Al2Co6Mn3Sb (P-3m1)
functional: GGA-PBE
unit-cell volume (Z = 1): 146.8 Å³

magnesium chromate (MgCrO4) (C2/m)
functional: r²SCAN
unit cell volume (Z = 8): 592.3 Å³

Cl2H4MnO2 (C2/m)
functional: rev-vdW-DF2
remark: not the ground state
unit cell volume: 227.7 Å³
number of atoms in the cell: 18

Cr3FeS6 (R3)
functional: HSE
unit-cell volume (hexagonal axes, Z = 3): 568.2 Å³

Al4SnC4 (P63mc)
functional: HSE
cell volume (Z = 2): 223.6 Å³
volume per atom: 12.42 Å³

Ba3Dy2O6 (R-3c)
functional: HSE
cell volume (hexagonal axes, Z = 6): 1179 Å³
volume per atom: 17.87 Å³

Mn3FePt2Ni6 (Pmm2)
functional: GGA-PBEsol
volume of the conventional unit cell (Z = 1): 141.8 Å³

Cd4HgS6Zn (Cm)
functional: LDA
volume of the unit cell (24 atoms): 549.8 Å³

BN6Sc5 (P3m1)
functional: GGA-PBEsol
unit cell volume: 155.1 Å³
number of atoms in the cell: 12

AuInSe2 (R-3m)
functional: GGA-PBEsol
volume of the conventional unit cell (hexagonal axes): 258.8 Å³
number of formula units Z: 3

Cl5FeMnRb (C2/c)
functional: r2SCAN+U+rVV10
unit cell volume: 854.7 Å³
number of formula units Z: 4

Sn3GeCSi7 (Cm)
functional: GGA-PBEsol
unit cell volume: 502.1 Å³
number of atoms in the cell: 24

B2La4N5 (C2/m)
functional: GGA-PBEsol
unit cell volume (Z = 2): 319.8 Å³

Be2Cl8Cs3Na (P-3m1)
functional: r2SCAN+rVV10
conventional cell volume: 394.2 Å³
number of atoms in the cell: 14

BaBiSbZn (I4/mmm)
functional: r²SCAN
unit cell volume (Z = 4): 502.9 Å³
volume per atom: 31.43 Å³

HfO4Pd (P-3m1)
functional: r²SCAN
volume of the unit cell (Z = 2): 149.2 Å³

Y2Ta3NbGe4 (C222)
functional: PET-OMAD-S (machine-learned potential)
unit cell volume: 379.7 Å³
number of formula units Z: 2
volume per atom: 18.99 Å³

Mg2SeTe (P4/mmm)
functional: MS2
unit cell volume: 93.03 Å³
number of atoms in the cell: 4

iron orthotitanate (Fe2TiO4) (P21)
functional: r2SCAN+U
conventional cell volume (14 atoms): 149.9 Å³

GeLi4N4Th (P21/m)
functional: r²SCAN
cell volume V (Z = 2): 240.0 Å³

Mg3Zn3Se5Te (P3m1)
functional: LDA
cell volume V (12 atoms): 295.2 Å³

CdCsCuO2 (P2/c)
functional: r²SCAN
volume of the conventional unit cell: 197.7 Å³
number of formula units Z: 2
volume per atom: 19.77 Å³

Al9In3Ru4 (P2/m)
functional: PET-OMAD-S (machine-learned potential)
cell volume: 290.3 Å³
number of atoms in the cell: 16

hexagonal lanthanum(III) chloride (P63/m)
functional: GGA-PBE
unit cell volume (8 atoms): 218.3 Å³

Pt2GeSn (Pmmn)
functional: GGA-PBEsol
cell volume: 147.5 Å³
number of atoms in the cell: 8

Al4P3Sb (P-4m2)
functional: PET-OMat-S (machine-learned potential)
unit cell volume: 183.4 Å³
number of formula units Z: 1

O6ScSn2Ta (P4/mmm)
functional: GGA-PBEsol
cell volume V (10 atoms): 131.3 Å³

Cl8Ge2RbSb (P-1)
functional: r2SCAN+rVV10
cell volume V: 341.5 Å³
number of atoms in the cell: 12

B3W2 (Imm2)
functional: r²SCAN
conventional cell volume (10 atoms): 97.21 Å³
volume per atom: 9.721 Å³

Ga4PAs2Sb (R3m)
functional: GGA-PBEsol
volume of the conventional unit cell (hexagonal axes): 562.4 Å³
number of atoms in the cell: 24

Si4Ta3Zr (Pmm2)
functional: PET-OMat-S (machine-learned potential)
cell volume (8 atoms): 133.5 Å³

AgBiCs2 (Cmcm)
functional: r2SCAN+rVV10
unit cell volume (16 atoms): 682.2 Å³